DFT results

A F–N defect pair (F(O)–N(O)) in zircon (ZrSiO4) was studied in HSE06, where its total magnetic moment in charge state +2 equals 0 μB, its total magnetic moment in charge state +1 equals 1 μB and its total magnetic moment in charge state 0 equals 0 μB.
F on S's site next to N on S's site in 2H-MoS2 (space group P63/mmc) was studied in HSE06, where its total magnetic moment in charge state 0 equals 0 μB and its total magnetic moment in charge state -1 equals 1 μB.
A Na–Na defect pair (Na(Cd)–Na(Cd)) in CdTe was studied in HSE06, where its total magnetic moment in charge state -2 equals 0 μB.
Within HSE06, N on O's site next to interstitial H in cubic Sc2O3 (space group Ia-3) (remark: N_O–H_i(+5) may not be converged) is found to have a total magnetic moment in charge state +5 of 1 μB.
A N–vacancy defect pair (N(P)–V(Ga)) in GaP was studied in HSE06 (remark: N_P–v_Ga can rearrange into a lower defect), where its total magnetic moment in charge state 0 equals 3 μB, its total magnetic moment in charge state -1 equals 2 μB, its total magnetic moment in charge state -2 equals 1 μB and its total magnetic moment in charge state -3 equals 0 μB.
A F–F defect pair (F(i)–F(i)) in bixbyite In2O3 (space group Ia-3, no. 206) was studied in HSE06 (remark: F_i–F_i can rearrange into a lower defect), where its total magnetic moment in charge state -1 equals 1 μB and its total magnetic moment in charge state -2 equals 0 μB.
C on As's site next to C on As's site in CuAu-I ordered InGaAs2 (space group P-4m2) (an ordered alloy) was studied in HSE06, where its total magnetic moment in charge state +2 equals 0 μB and its total magnetic moment in charge state -2 equals 0 μB.
Within HSE06, Na on Sn's site next to a vacancy of O in α-SnO (space group P4/nmm) is found to have a total magnetic moment in charge state +1 of 0 μB.
Within HSE06, an Au–Mn defect pair (Au(Si)–Mn(i)) in Si is found to have a total magnetic moment in charge state +1 of 3 μB, a total magnetic moment in charge state 0 of 4 μB and a total magnetic moment in charge state -1 of 5 μB.
C on Al's site next to Zr on Al's site in α-Al2O3 (space group R-3c) was studied in HSE06 (remark: C_Al–Zr_Al(-2) has rearranged away from the named sites; the host may rearrange around C_Al–Zr_Al(-2)), where its total magnetic moment in charge state -2 equals 0 μB.
A Bi–C defect pair (Bi(Ge)–C(Ge)) in Ge was studied in HSE06, where its total magnetic moment in charge state +1 equals 0 μB, its total magnetic moment in charge state 0 equals 1 μB and its total magnetic moment in charge state -1 equals 0 μB.
A Ga–Sb defect pair (Ga(Ge)–Sb(Ge)) in rutile GeO2 was studied in HSE06, where its total magnetic moment in charge state 0 equals 0 μB.
La on Zr's site next to W on Hf's site in HfZrO4 (space group Pc) (an ordered alloy) was studied in HSE06 (remark: La_Zr–W_Hf(-7) may not be converged; some electrons of La_Zr–W_Hf(-7) may be the host's own; the host may rearrange around La_Zr–W_Hf(-7)), where its total magnetic moment in charge state -7 equals 0 μB.
A P–F defect pair (P(Si)–F(i)) in zinc-blende Si0.5Ge0.5 (space group F-43m, no. 216) (alloy with ordered site occupancy) was studied in HSE06 (remark: P_Si–F_i(+2) can rearrange into a lower defect), where its total magnetic moment in charge state +2 equals 0 μB.
Within HSE06, a vacancy–H defect pair (V(Zn)–H(i)) in InGaZnO4 (space group P2/m, no. 10) (alloy with ordered site occupancy) (remark: the host may rearrange around v_Zn–H_i(+1)) is found to have a total magnetic moment in charge state +1 of 0 μB.
B on C's site next to interstitial H in 4H-SiC (space group P63mc) was studied in HSE06, where its total magnetic moment in charge state 0 equals 0 μB and its total magnetic moment in charge state -2 equals 0 μB.